DFT results

As measured, Co3V2O8 (kagomé staircase, Cmce) has a Curie-Weiss temperature of 14 K. At the r2SCAN+U level, cobalt orthovanadate (Co3V2O8) (space group Cmc2_1) shows a Curie temperature of 20 K, a mean field temperature of 32 K, a Curie Weiss temperature of 31 K, a magnon bandwidth of 9.4 meV, a spin wave stiffness of 10 meV Å² and an exchange stiffness of 0.26 pJ/m.
At the HSE06 with spin–orbit coupling level, valence-band holes in SrHfSi3O9 (space group P-6c2) shows a Seebeck coefficient at 900 K (doping 1e+18 per cm³) of 794 μV/K, a Seebeck coefficient at 900 K (doping 1e+19 per cm³) of 596 μV/K, a Seebeck coefficient at 900 K (doping 1e+20 per cm³) of 397 μV/K and a Seebeck coefficient at 900 K (doping 1e+21 per cm³) of 198 μV/K.
According to r2SCAN+rVV10, RbYSnCl6 (space group P312) has a mean Bader basin volume (Rb) of 29.1 Å³, a mean Bader basin volume (Y) of 14.0 Å³, a mean Bader basin volume (Sn) of 22.4 Å³ and a mean Bader basin volume (Cl) of 36.5 Å³.
At the r2SCAN0 level, gallium monoxide (GaO) (space group Immm) shows a calculated band gap of 4.17 eV.
According to r2SCAN meta-GGA, BaAgAu2Sn (space group I-4m2) has a reflectance (450 nm) of 49 %, a reflectance (550 nm) of 63 %, a reflectance (633 nm) of 64 % and a reflectance (650 nm) of 63 %.
At the r2SCAN+U level, MgNiCoO4 (space group Imma) shows a nearest neighbours (Co–O) of 1.91 Å, a nearest neighbours (Ni–O) of 1.91 Å and a nearest neighbours (Mg–O) of 1.93 Å.
According to HSE06 hybrid DFT, Cd incorporated on the Zn sublattice (Cd_Zn) in La4Pt3Zn (space group Pmm2) (sublattice concentration 1/4) has a density of states within about 0.4 eV of the Fermi level of 0.642 states/eV per atom.
At the r2SCAN+rVV10 level, amorphous Lu48Zr45Ta7 oxide (remark: a learned potential made the glass) shows a harmonic heat capacity (500 K) of 0.379 J/(g K) and a harmonic heat capacity (600 K) of 0.390 J/(g K).
According to r2SCAN meta-GGA, Ba4Bi3 (space group I-43d) has a resistivity at 300 K of 200.0 μΩ cm.
At the DFT (PBEsol) level, TaMoIrRh (space group Pmmm) (remark: without LO-TO splitting) shows a highest zone-center phonon frequency of 226 cm⁻¹.
At the r2SCAN+rVV10 level, C14H10Au2CuN6 (space group P2_1/c) shows an energy above hull of 299 meV/atom, a cohesive energy of 5.07 eV/atom, a density of 2.97 g/cm³ and a formation energy with spin-orbit coupling of 0.138 eV/atom.
According to r2SCAN+U, Cu2FeTi3(PO4)6 (space group P1) has a site moments (Fe) of 4.02 μB.
At the r2SCAN with spin–orbit coupling level, GeH2SI2 (space group Cmc2_1) shows a valence spin splitting of 12 meV and a conduction spin splitting of 8 meV.
According to SOGGA, the (110) face of HfRuFeGa (space group F-43m) (4.3 Å slab) has a net magnetic moment of 0.52 μB per atom.
At the r2SCAN meta-GGA level, BaZr(IO3)6 (space group P-1) shows a distance to the next valence band of 0.00 eV.
Experimentally, LiYF4 (scheelite, I41/a) has a band gap of 10.3 eV (single crystal). At the CAM-B3LYP level, yttrium lithium fluoride (LiYF4) (space group P4/mmm) shows a calculated smallest direct gap of 12.68 eV.